Computed values

We ran full matrix elements in PBEsol, on HSE06's bands on rhombohedral praseodymium bismuth oxide (PrBiO3) (No. 161) and found that its electron mobility from full matrix elements is 12 cm²/(V s).
We ran DFT (r2SCAN) on tetragonal hafnium zirconium titanium phosphide (HfZrTi2P2) (No. 107) and found that its states at the Fermi level is 0.42 per eV per atom.
When hexagonal Hf5CSb3 (No. 193) is calculated with DFT (r2SCAN), the magnetic moment is 0.00 μB/atom.
When In2HfSiO7 (Cm) (+1.6% uniaxial strain along [001], other dimensions held) is calculated with DFT (r2SCAN), the computed smallest direct gap is 3.316 eV.
We ran DFT (r2SCAN) on hexagonal La4NS3Cl3 (No. 186) and found that its mean on site force constant (La) is 135 N/m, its mean on site force constant (N) is 160 N/m, its mean on site force constant (S) is 85 N/m and its mean on site force constant (Cl) is 54 N/m.
We ran DFT (r2SCAN) on orthorhombic yttrium molybdenum nitride (YMoN3) (No. 40) (evaluated at temperature T = 300 K) and found that its median speed (heat carriers along the worst direction) is 2.5 km/s and its median lifetime (heat carriers along the worst direction) is 11 ps.
When orthorhombic La-Pd-Ga compound LaPd2Ga5 (No. 71) is calculated with DFT (r2SCAN), the interband ε2 (0.5 eV) is 51, the interband ε2 (0.75 eV) is 40, the interband ε2 (1 eV) is 34, the interband ε2 (1.25 eV) is 34, the interband ε2 (1.5 eV) is 29 and the interband ε2 (2 eV) is 24.
When trigonal strontium bismuth selenide (Sr2Bi2Se5) (No. 164) is calculated with r2SCAN+rVV10, the energy above hull is 36 meV/atom, the cohesive energy is 3.77 eV/atom, the density is 6.15 g/cm³ and the formation energy with spin-orbit coupling is -1.215 eV/atom.
When SrSeO4 (P21/c) is calculated with DFT (PBE), the formation energy is -1.68 eV/atom. In the lab, it shows a formation enthalpy of -1142.6 kJ/mol (298 K).
When tetragonal Pd-Ga-Sn compound Pd12GaSn3 (No. 123) is calculated with DFT (r2SCAN), the computed band gap is 0.00 eV.
We ran r2SCAN+rVV10 on monoclinic francium lithium iodide (Fr2Li3I5) (No. 12) and found that its mean Bader basin volume (Fr) is 44.7 Å³, its mean Bader basin volume (Li) is 4.2 Å³ and its mean Bader basin volume (I) is 57.2 Å³.
When cubic erbium magnesium telluride (Er2MgTe4) (No. 227) is calculated with hybrid DFT (HSE06) (remark: 4f levels left out), the computed band gap is 1.29 eV.